formula & method & remark & result \\
\hline
glassy Si$_{0.58}$Ca$_{0.37}$Al$_{0.05}$O$_{0.74}$N$_{0.58}$ & r2SCAN+rVV10 & a learned potential made the glass; this method failed its lab check; its conductivities tend to be low & thermal conductivity at 100 K from Allen-Feldman theory 0.451 W/mK; thermal conductivity at 150 K from Allen-Feldman theory 0.636 W/mK; thermal conductivity at 200 K from Allen-Feldman theory 0.761 W/mK; thermal conductivity at 250 K from Allen-Feldman theory 0.849 W/mK; thermal conductivity at 400 K from Allen-Feldman theory 0.999 W/mK; thermal conductivity at 500 K from Allen-Feldman theory 1.05 W/mK \\
amorphous Sn72Si28 oxide & r2SCAN+rVV10 & a learned potential made the glass; this method failed its lab check; its conductivities tend to be low & thermal conductivity at 100 K from Allen-Feldman theory 0.355 W/mK; thermal conductivity at 150 K from Allen-Feldman theory 0.462 W/mK; thermal conductivity at 200 K from Allen-Feldman theory 0.534 W/mK; thermal conductivity at 250 K from Allen-Feldman theory 0.584 W/mK; thermal conductivity at 400 K from Allen-Feldman theory 0.664 W/mK; thermal conductivity at 500 K from Allen-Feldman theory 0.690 W/mK \\
glassy Te$_{75}$Ge$_{25}$ & r2SCAN+rVV10 & a learned potential made the glass; this method failed its lab check; its conductivities tend to be low & thermal conductivity at 100 K from Allen-Feldman theory 0.121 W/mK; thermal conductivity at 150 K from Allen-Feldman theory 0.125 W/mK; thermal conductivity at 200 K from Allen-Feldman theory 0.126 W/mK; thermal conductivity at 250 K from Allen-Feldman theory 0.127 W/mK; thermal conductivity at 400 K from Allen-Feldman theory 0.128 W/mK; thermal conductivity at 500 K from Allen-Feldman theory 0.128 W/mK \\
amorphous Hf58Sr31Ta11 oxide & r2SCAN+rVV10 & a learned potential made the glass; this method failed its lab check; its conductivities tend to be low & thermal conductivity at 100 K from Allen-Feldman theory 0.384 W/mK; thermal conductivity at 150 K from Allen-Feldman theory 0.507 W/mK; thermal conductivity at 200 K from Allen-Feldman theory 0.597 W/mK; thermal conductivity at 250 K from Allen-Feldman theory 0.662 W/mK; thermal conductivity at 400 K from Allen-Feldman theory 0.764 W/mK; thermal conductivity at 500 K from Allen-Feldman theory 0.795 W/mK \\
amorphous Hf72Sr28 oxynitride with 18% N & r2SCAN+rVV10 & a learned potential made the glass; this method failed its lab check; its conductivities tend to be low & thermal conductivity at 600 K from Allen-Feldman theory 0.815 W/mK \\
glassy Hf$_{0.38}$Zr$_{0.29}$La$_{0.21}$Mg$_{0.12}$O$_{0.89}$N$_{0.59}$ & r2SCAN+rVV10 & a learned potential made the glass; this method failed its lab check; its conductivities tend to be low & thermal conductivity at 100 K from Allen-Feldman theory 0.385 W/mK; thermal conductivity at 150 K from Allen-Feldman theory 0.524 W/mK; thermal conductivity at 200 K from Allen-Feldman theory 0.626 W/mK; thermal conductivity at 250 K from Allen-Feldman theory 0.698 W/mK; thermal conductivity at 400 K from Allen-Feldman theory 0.812 W/mK; thermal conductivity at 500 K from Allen-Feldman theory 0.846 W/mK \\
glassy B$_{55}$C$_{33}$N$_{12}$ (at.%, density 3.109 g/cm³) & r2SCAN+rVV10 & a learned potential made the glass; the glass is under strong stress; this method failed its lab check; its conductivities tend to be low & thermal conductivity at 100 K from Allen-Feldman theory 0.477 W/mK; thermal conductivity at 150 K from Allen-Feldman theory 0.938 W/mK; thermal conductivity at 200 K from Allen-Feldman theory 1.40 W/mK; thermal conductivity at 250 K from Allen-Feldman theory 1.81 W/mK; thermal conductivity at 400 K from Allen-Feldman theory 2.65 W/mK; thermal conductivity at 500 K from Allen-Feldman theory 2.96 W/mK \\
glassy B$_{18}$C$_{5}$H$_{15}$Si$_{62}$ (density 2.402 g/cm³) & r2SCAN+rVV10 & a learned potential made the glass; this method failed its lab check; its conductivities tend to be low & thermal conductivity at 600 K from Allen-Feldman theory 0.759 W/mK \\
glassy Ge$_{34}$As$_{29}$Se$_{37}$ (at.%) & r2SCAN+rVV10 & a learned potential made the glass; this method failed its lab check; its conductivities tend to be low & thermal conductivity at 100 K from Allen-Feldman theory 0.165 W/mK; thermal conductivity at 150 K from Allen-Feldman theory 0.177 W/mK; thermal conductivity at 200 K from Allen-Feldman theory 0.182 W/mK; thermal conductivity at 250 K from Allen-Feldman theory 0.185 W/mK; thermal conductivity at 400 K from Allen-Feldman theory 0.188 W/mK; thermal conductivity at 500 K from Allen-Feldman theory 0.189 W/mK \\
glassy La$_{2}$O$_{3}$–SiO$_{2}$–ZrO$_{2}$ (25.8 mol% La$_{2}$O$_{3}$, 50.3 mol% SiO$_{2}$, 23.9 mol% ZrO$_{2}$) & r2SCAN+rVV10 & a learned potential made the glass; this method failed its lab check; its conductivities tend to be low & thermal conductivity at 600 K from Allen-Feldman theory 0.759 W/mK \\
glassy As$_{17}$Sb$_{13}$Se$_{70}$ (at.%) & r2SCAN+rVV10 & a learned potential made the glass; this method failed its lab check; its conductivities tend to be low & thermal conductivity at 100 K from Allen-Feldman theory 0.135 W/mK; thermal conductivity at 150 K from Allen-Feldman theory 0.143 W/mK; thermal conductivity at 200 K from Allen-Feldman theory 0.145 W/mK; thermal conductivity at 250 K from Allen-Feldman theory 0.147 W/mK; thermal conductivity at 400 K from Allen-Feldman theory 0.149 W/mK; thermal conductivity at 500 K from Allen-Feldman theory 0.149 W/mK \\
glassy Si$_{0.7}$Al$_{0.3}$O$_{1.11}$N$_{0.5}$ & r2SCAN+rVV10 & a learned potential made the glass; this method failed its lab check; its conductivities tend to be low & thermal conductivity at 100 K from Allen-Feldman theory 0.484 W/mK; thermal conductivity at 150 K from Allen-Feldman theory 0.736 W/mK; thermal conductivity at 200 K from Allen-Feldman theory 0.923 W/mK; thermal conductivity at 250 K from Allen-Feldman theory 1.06 W/mK; thermal conductivity at 400 K from Allen-Feldman theory 1.30 W/mK; thermal conductivity at 500 K from Allen-Feldman theory 1.39 W/mK \\
amorphous Si67Zr17Al9Ca7 oxynitride with 28% N & r2SCAN+rVV10 & a learned potential made the glass; this method failed its lab check; its conductivities tend to be low & thermal conductivity at 100 K from Allen-Feldman theory 0.414 W/mK; thermal conductivity at 150 K from Allen-Feldman theory 0.595 W/mK; thermal conductivity at 200 K from Allen-Feldman theory 0.726 W/mK; thermal conductivity at 250 K from Allen-Feldman theory 0.822 W/mK; thermal conductivity at 400 K from Allen-Feldman theory 0.993 W/mK; thermal conductivity at 500 K from Allen-Feldman theory 1.05 W/mK \\
glassy Al$_{2}$O$_{3}$-La$_{2}$O$_{3}$ (molar ratio 85:15) & r2SCAN+rVV10 & a learned potential made the glass; this method failed its lab check; its conductivities tend to be low & thermal conductivity at 600 K from Allen-Feldman theory 1.42 W/mK \\
glassy O$_{60}$Lu$_{40}$ & r2SCAN+rVV10 & a learned potential made the glass; this method failed its lab check; its conductivities tend to be low & thermal conductivity at 100 K from Allen-Feldman theory 0.406 W/mK; thermal conductivity at 150 K from Allen-Feldman theory 0.532 W/mK; thermal conductivity at 200 K from Allen-Feldman theory 0.622 W/mK; thermal conductivity at 250 K from Allen-Feldman theory 0.683 W/mK; thermal conductivity at 400 K from Allen-Feldman theory 0.776 W/mK; thermal conductivity at 500 K from Allen-Feldman theory 0.803 W/mK \\
glassy B$_{61}$C$_{21}$N$_{18}$ (at.%, density 2.033 g/cm³) & r2SCAN+rVV10 & a learned potential made the glass; this method failed its lab check; its conductivities tend to be low & thermal conductivity at 100 K from Allen-Feldman theory 0.408 W/mK; thermal conductivity at 150 K from Allen-Feldman theory 0.709 W/mK; thermal conductivity at 200 K from Allen-Feldman theory 0.993 W/mK; thermal conductivity at 250 K from Allen-Feldman theory 1.24 W/mK; thermal conductivity at 400 K from Allen-Feldman theory 1.73 W/mK; thermal conductivity at 500 K from Allen-Feldman theory 1.91 W/mK \\
glassy HfO$_{2}$–SiO$_{2}$–Sc$_{2}$O$_{3}$ (60.5 mol% HfO$_{2}$, 31.4 mol% SiO$_{2}$, 8.1 mol% Sc$_{2}$O$_{3}$) & r2SCAN+rVV10 & a learned potential made the glass; this method failed its lab check; its conductivities tend to be low & thermal conductivity at 100 K from Allen-Feldman theory 0.343 W/mK; thermal conductivity at 150 K from Allen-Feldman theory 0.473 W/mK; thermal conductivity at 200 K from Allen-Feldman theory 0.570 W/mK; thermal conductivity at 250 K from Allen-Feldman theory 0.642 W/mK; thermal conductivity at 400 K from Allen-Feldman theory 0.764 W/mK; thermal conductivity at 500 K from Allen-Feldman theory 0.804 W/mK \\
glassy Hf$_{0.59}$Si$_{0.23}$Y$_{0.18}$O$_{1.3}$N$_{0.41}$ & r2SCAN+rVV10 & a learned potential made the glass; this method failed its lab check; its conductivities tend to be low & thermal conductivity at 100 K from Allen-Feldman theory 0.373 W/mK; thermal conductivity at 150 K from Allen-Feldman theory 0.507 W/mK; thermal conductivity at 200 K from Allen-Feldman theory 0.607 W/mK; thermal conductivity at 250 K from Allen-Feldman theory 0.681 W/mK; thermal conductivity at 400 K from Allen-Feldman theory 0.804 W/mK; thermal conductivity at 500 K from Allen-Feldman theory 0.844 W/mK \\
glassy Si$_{81}$N$_{19}$ (density 2.289 g/cm³) & r2SCAN+rVV10 & a learned potential made the glass; this method failed its lab check; its conductivities tend to be low & thermal conductivity at 100 K from Allen-Feldman theory 0.430 W/mK; thermal conductivity at 150 K from Allen-Feldman theory 0.579 W/mK; thermal conductivity at 200 K from Allen-Feldman theory 0.665 W/mK; thermal conductivity at 250 K from Allen-Feldman theory 0.716 W/mK; thermal conductivity at 400 K from Allen-Feldman theory 0.784 W/mK; thermal conductivity at 500 K from Allen-Feldman theory 0.802 W/mK \\
amorphous Hf76Y18La6 oxynitride with 24% N & r2SCAN+rVV10 & a learned potential made the glass; this method failed its lab check; its conductivities tend to be low & thermal conductivity at 100 K from Allen-Feldman theory 0.413 W/mK; thermal conductivity at 150 K from Allen-Feldman theory 0.555 W/mK; thermal conductivity at 200 K from Allen-Feldman theory 0.661 W/mK; thermal conductivity at 250 K from Allen-Feldman theory 0.737 W/mK; thermal conductivity at 400 K from Allen-Feldman theory 0.858 W/mK; thermal conductivity at 500 K from Allen-Feldman theory 0.895 W/mK \\
glassy Ta$_{2}$O$_{5}$–Nb$_{2}$O$_{5}$–ZrO$_{2}$–Ga$_{2}$O$_{3}$ (53.6 mol% Ta$_{2}$O$_{5}$, 20 mol% Nb$_{2}$O$_{5}$, 18.2 mol% ZrO$_{2}$, 8.2 mol% Ga$_{2}$O$_{3}$) & r2SCAN+rVV10 & a learned potential made the glass; this method failed its lab check; its conductivities tend to be low & thermal conductivity at 100 K from Allen-Feldman theory 0.376 W/mK; thermal conductivity at 150 K from Allen-Feldman theory 0.506 W/mK; thermal conductivity at 200 K from Allen-Feldman theory 0.597 W/mK; thermal conductivity at 250 K from Allen-Feldman theory 0.663 W/mK; thermal conductivity at 400 K from Allen-Feldman theory 0.775 W/mK; thermal conductivity at 500 K from Allen-Feldman theory 0.813 W/mK \\
glassy C$_{84}$H$_{11}$Si$_{5}$ (density 2.723 g/cm³) & r2SCAN+rVV10 & a learned potential made the glass; this method failed its lab check; its conductivities tend to be low & thermal conductivity at 100 K from Allen-Feldman theory 0.415 W/mK; thermal conductivity at 150 K from Allen-Feldman theory 0.766 W/mK; thermal conductivity at 200 K from Allen-Feldman theory 1.11 W/mK; thermal conductivity at 250 K from Allen-Feldman theory 1.43 W/mK; thermal conductivity at 400 K from Allen-Feldman theory 2.09 W/mK; thermal conductivity at 500 K from Allen-Feldman theory 2.35 W/mK \\
amorphous Zn42Sn31Zr22In5 oxide & r2SCAN+rVV10 & a learned potential made the glass; this method failed its lab check; its conductivities tend to be low & thermal conductivity at 100 K from Allen-Feldman theory 0.463 W/mK; thermal conductivity at 150 K from Allen-Feldman theory 0.627 W/mK; thermal conductivity at 200 K from Allen-Feldman theory 0.740 W/mK; thermal conductivity at 250 K from Allen-Feldman theory 0.819 W/mK; thermal conductivity at 400 K from Allen-Feldman theory 0.940 W/mK; thermal conductivity at 500 K from Allen-Feldman theory 0.976 W/mK \\
glassy B$_{11}$H$_{8}$N$_{21}$Si$_{60}$ (density 2.279 g/cm³) & r2SCAN+rVV10 & a learned potential made the glass; the alloy has partly unmixed; this method failed its lab check; its conductivities tend to be low & thermal conductivity at 600 K from Allen-Feldman theory 0.776 W/mK \\
glassy ZnO–Ga$_{2}$O$_{3}$–GeO$_{2}$ (72.1 mol% ZnO, 9.3 mol% Ga$_{2}$O$_{3}$, 18.6 mol% GeO$_{2}$) & r2SCAN+rVV10 & a learned potential made the glass; this method failed its lab check; its conductivities tend to be low & thermal conductivity at 100 K from Allen-Feldman theory 0.462 W/mK; thermal conductivity at 150 K from Allen-Feldman theory 0.591 W/mK; thermal conductivity at 200 K from Allen-Feldman theory 0.673 W/mK; thermal conductivity at 250 K from Allen-Feldman theory 0.728 W/mK; thermal conductivity at 400 K from Allen-Feldman theory 0.811 W/mK; thermal conductivity at 500 K from Allen-Feldman theory 0.835 W/mK \\
glassy SiO$_{2}$-TiO$_{2}$ (molar ratio 91:9) & r2SCAN+rVV10 & a learned potential made the glass; this method failed its lab check; its conductivities tend to be low & thermal conductivity at 100 K from Allen-Feldman theory 0.466 W/mK; thermal conductivity at 150 K from Allen-Feldman theory 0.644 W/mK; thermal conductivity at 200 K from Allen-Feldman theory 0.768 W/mK; thermal conductivity at 250 K from Allen-Feldman theory 0.858 W/mK; thermal conductivity at 400 K from Allen-Feldman theory 1.02 W/mK; thermal conductivity at 500 K from Allen-Feldman theory 1.08 W/mK \\
glassy Si$_{0.86}$Zr$_{0.14}$O$_{0.51}$N$_{0.99}$ & r2SCAN+rVV10 & a learned potential made the glass; this method failed its lab check; its conductivities tend to be low & thermal conductivity at 600 K from Allen-Feldman theory 1.36 W/mK \\
amorphous Ti56Ta25Bi19 oxide & r2SCAN+rVV10 & a learned potential made the glass; this method failed its lab check; its conductivities tend to be low & thermal conductivity at 600 K from Allen-Feldman theory 0.970 W/mK \\
glassy Ge$_{25}$As$_{24}$Te$_{51}$ (at.%) & r2SCAN+rVV10 & a learned potential made the glass; this method failed its lab check; its conductivities tend to be low & thermal conductivity at 100 K from Allen-Feldman theory 0.125 W/mK; thermal conductivity at 150 K from Allen-Feldman theory 0.130 W/mK; thermal conductivity at 200 K from Allen-Feldman theory 0.132 W/mK; thermal conductivity at 250 K from Allen-Feldman theory 0.133 W/mK; thermal conductivity at 400 K from Allen-Feldman theory 0.135 W/mK; thermal conductivity at 500 K from Allen-Feldman theory 0.135 W/mK \\
glassy ZrO$_{2}$–Al$_{2}$O$_{3}$–La$_{2}$O$_{3}$–TiO$_{2}$ (48.6 mol% ZrO$_{2}$, 17.6 mol% Al$_{2}$O$_{3}$, 17.6 mol% La$_{2}$O$_{3}$, 16.2 mol% TiO$_{2}$) & r2SCAN+rVV10 & a learned potential made the glass; this method failed its lab check; its conductivities tend to be low & thermal conductivity at 100 K from Allen-Feldman theory 0.420 W/mK; thermal conductivity at 150 K from Allen-Feldman theory 0.597 W/mK; thermal conductivity at 200 K from Allen-Feldman theory 0.727 W/mK; thermal conductivity at 250 K from Allen-Feldman theory 0.820 W/mK; thermal conductivity at 400 K from Allen-Feldman theory 0.971 W/mK; thermal conductivity at 500 K from Allen-Feldman theory 1.02 W/mK \\
amorphous Al65Na35 oxide & r2SCAN+rVV10 & a learned potential made the glass; this method failed its lab check; its conductivities tend to be low & thermal conductivity at 100 K from Allen-Feldman theory 0.512 W/mK; thermal conductivity at 150 K from Allen-Feldman theory 0.734 W/mK; thermal conductivity at 200 K from Allen-Feldman theory 0.886 W/mK; thermal conductivity at 250 K from Allen-Feldman theory 0.993 W/mK; thermal conductivity at 400 K from Allen-Feldman theory 1.17 W/mK; thermal conductivity at 500 K from Allen-Feldman theory 1.22 W/mK \\
glassy SiO$_{2}$–CaO (83 mol% SiO$_{2}$, 17 mol% CaO) & r2SCAN+rVV10 & a learned potential made the glass; this method failed its lab check; its conductivities tend to be low & thermal conductivity at 600 K from Allen-Feldman theory 1.04 W/mK \\